DFT results

YNi3Al2 (P6/mmm) by r2SCAN meta-GGA => Re ε_r at 633 nm wavelength -4.8, imaginary part of the dielectric constant at a wavelength of 633 nm 9.0
monoclinic Hf2 Ni1 P1 (P21/m) by r2SCAN meta-GGA => stiffness matrix element C46 9.2 GPa
L21 Ru2TaGa, (110)-oriented surface by r2SCAN meta-GGA => work function φ 4.56 eV
triclinic C12H8AgN3O3S (P-1) by r2SCAN+rVV10 => energy above the convex hull 382 meV per atom, atomisation energy per atom 5.05 eV/atom, density ρ 2.19 g/cm3
NaCuO2 (C2/m) by Meep, on r2SCAN+U with the gap of HSE06 => ER of the wire-grid polarizer (WGP) at 365 nm 2.8 dB, WGP transmission T (λ = 365 nm) 91 %
monoclinic Cu3 Ga2 Ni1 (C2/m) by r2SCAN meta-GGA => Re ε_r at 633 nm wavelength -6.0, imaginary part of the dielectric constant at a wavelength of 633 nm 15
trigonal Eu1 Ga2 O8 Si2 (P-3) by r2SCAN meta-GGA => root-mean-square displacement of Eu along one axis at 0 K 0.039 Å, root-mean-square displacement of Ga along one axis at 0 K 0.038 Å, root-mean-square displacement of Si along one axis at 0 K 0.042 Å, root-mean-square displacement of O along one axis at 0 K 0.061 Å
orthorhombic Ba1 O5 Ti2 (Pnma), interstitial H atom by DD-RSH-CAM => (0/+) defect level above the top of the valence band 4.11 eV
monoclinic O4 Sc1 Y1 (Cm), F at the O position, site 2a at 0.59 0 0.76, in equilibrium with the phases into which the crystal would decompose by r2SCAN with HSE06 band edges => defect formation energy with E_F halfway between the VBM and CBM 0.63 eV
rhombohedral N2 V1 Zn1 (R-3m), on the lattice of MgVN2 by TM => density of states N(E) averaged over approximately E_F ± 0.2 eV 0.642 states/eV per atom, Fermi-surface average of v_F 2.704 10⁵ m/s
monoclinic Ba1 Be2 F8 Mg1 (C2/m) by r2SCAN shifted to the HSE06 gap => refractive index along the a axis at 589 nm 1.38, refractive index n along [010] at λ = 589 nm 1.39, index of refraction at 589 nm for light polarized perpendicular to the ab-plane 1.40
Ti3Si4 (Cmcm), (114) surface by r2SCAN meta-GGA => γ_surf 1.34 J m-2